DFT results

Calculations on hexagonal Li₃Ce₂C₄O₁₂F (P6₃/mmc) with DFT (r2SCAN) (remark: another spin order may be lower) yield a magnetic moment of 2.00 μB per formula unit.